When trigonal Co-Ni compound CoNi (P3̄m1, #164) is calculated with r2SCAN, the unit-cell volume (4 atoms) is 42.36 Å³ and the volume per atom is 10.59 Å³.
When orthorhombic TiLiB (titanium lithium boride) (Cmcm, #63) is calculated with PBEsol, the unit-cell volume (12 atoms) is 154.6 Å³ and the volume per atom is 12.89 Å³.
When trigonal HfMo₂CrN₄ (hafnium molybdenum chromium nitride) (P3m1, #156) is calculated with PBEsol, the unit-cell volume is 78.63 Å³, the number of formula units Z is 1 and the volume per atom is 9.829 Å³.
We ran r2SCAN on hexagonal Hf-Zr-Cu compound Hf₂Zr₃Cu₃ (P6₃/mcm, #193) and found that its unit-cell volume (16 atoms) is 298.1 Å³.
When trigonal Mg₂Hf₂C (magnesium hafnium carbide) (P3̄m1, #164) is calculated with r2SCAN, the unit-cell volume is 95.65 Å³ and the number of atoms in the cell is 5.
We ran PBE on HoB2 (P6/mmm) and found that its unit-cell volume (Z = 1) is 35.76 Å³.
When Ca4ZrTi3Si4O20 (P-1) is calculated with PBE0, the unit-cell volume is 378.2 Å³ and the number of formula units Z is 1.
We ran r2SCAN+rVV10 on wurtzite indium monoarsenide and found that its unit-cell volume (Z = 2) is 112.5 Å³ and its volume per atom is 28.12 Å³.
We ran PBEsol on tetragonal LaAg₂O₄ (lanthanum silver oxide) (I4₁/a, #88) and found that its unit-cell volume is 377.0 Å³ and its number of atoms in the cell is 28.
We ran r2SCAN+rVV10 on tetragonal In-Sn-Bi compound InSn₂Bi (I4/mmm, #139) and found that its unit-cell volume (8 atoms) is 234.4 Å³ and its volume per atom is 29.30 Å³.
When rhombohedral Ba-Hf-Bi compound BaHfBi₂ (R3̄m, #166) is calculated with r2SCAN+SOC, the unit-cell volume (hexagonal axes) is 408.6 Å³ and the number of formula units Z is 3.
When α-cristobalite-like carbon dioxide is calculated with PBEsol, the unit-cell volume (12 atoms) is 90.18 Å³ and the volume per atom is 7.515 Å³.
We ran MEAM (force field) on orthorhombic Ti-Co compound TiCo (Cmcm, #63) (remark: doubtful: it relaxed to a cell whose proportions differ from the given one's by over 8%) and found that its unit-cell volume (16 atoms) is 205.1 Å³ and its volume per atom is 12.82 Å³.
When trigonal Sc₂S (scandium sulfide) (P3̄m1, #164) is calculated with r2SCAN, the unit-cell volume is 62.40 Å³ and the number of atoms in the cell is 3.
When HfZrSe6 (Pm) is calculated with HSE06+D3, the unit-cell volume (8 atoms) is 178.9 Å³.
When palmierite-type Nb₂Ba₃O₈ (R3̄m, #166) is calculated with PBEsol, the unit-cell volume (hexagonal axes, 39 atoms) is 667.3 Å³.